DFT results

RaMo3Te3 [P63/m], (10-10) slab by r²SCAN+rVV10 => surface energy σ 0.5 J/m²
Pt2GaGe [P21/m] by r2SCAN meta-GGA => bare plasma frequency ω_pl 3.92 eV, root-mean-square Fermi velocity 7.42 ×10⁵ m/s, ρλ 25.8 ×10⁻¹⁶ Ω m², minimum plasma energy ħω_p 2.67 eV, highest plasma frequency ω_p in any direction 5.48 eV, resistivity × MFP along the best axis 14.2 ×10⁻¹⁶ Ω m²
KErO2 [R-3m], electrons by r²SCAN with spin–orbit coupling => thermoelectric power at 900 K and a carrier density of 1e+18 cm⁻³ -691 uV/K, thermoelectric power at 900 K and a carrier density of 1e+19 cm⁻³ -493 uV/K, thermoelectric power at 900 K and a carrier density of 1e+20 cm⁻³ -298 uV/K, thermoelectric power at 900 K and a carrier density of 1e+21 cm⁻³ -127 uV/K
C22H22CoN4O6 [P-1] by r²SCAN+rVV10 => energy above the convex hull 194 meV atom⁻¹, atomization energy per atom 5.02 eV/atom, crystallographic density D_x 1.53 g/cm3
Ba2InTe4 [P-1] by r²SCAN+rVV10 => electron effective mass m_e* along the a direction 0.21 m0, electron effective mass m_e* at 4° from c 8.8 m0, electron effective mass m* along a direction tilted 4° from the reciprocal axis b* 28 m0
NbMoSi [Pnma], (001) slab, thickness t = 8.0 Å by vdW-DF-cx (remark: doubtful: it includes the strain energy of another functional's geometry) => surface energy σ 2.8 J/m²
VFeGe [Ima2] by r2SCAN meta-GGA => V 3d PDOS per atom integrated over occupied states 4.0, V 3d-band center vs. E_F (occupied states) -2.01 eV, Fe 3d PDOS per atom integrated over occupied states 6.8, Fe 3d-band center vs. E_F (occupied states) -2.81 eV, Ge 4s PDOS per atom integrated over occupied states 1.4, Ge 4s-band center vs. E_F (occupied states) -9.92 eV
LiPaIr [P4/nmm] by r2SCAN meta-GGA => minimum Li–Li interatomic distance 2.72 Å, shortest Pa–Ir bond length 2.74 Å
La2Ag4GaAl3 [P-4m2] by r2SCAN meta-GGA => Ga 4s PDOS per atom integrated over occupied states 1.2, Ga 4s-band center vs. E_F (occupied states) -6.35 eV, Ga 4p PDOS per atom integrated over occupied states 2.4, Ga 4p-band center vs. E_F (occupied states) -2.60 eV, Al 3p PDOS per atom integrated over occupied states 2.4, Al 3p-band center vs. E_F (occupied states) -2.28 eV
BaMg3TiN4 [Cm] by r2SCAN meta-GGA => elastic tensor component C46 -3.7 GPa
rhombohedral molybdenum disulfide (0001) on top of barium magnesium niobate (0001) by r²SCAN+rVV10 => work of separation (WoS) 0.44 J/m², shortest distance across the interface 2.90 Å, interface dipole 1.01 eV
MgInGa4 [F-43m] by r2SCAN meta-GGA => C_abs/V of a small sphere in water (400–700 nm) 2.8 μm²/μm³, C_abs/V of a small sphere in water (700–1350 nm) 0.74 μm²/μm³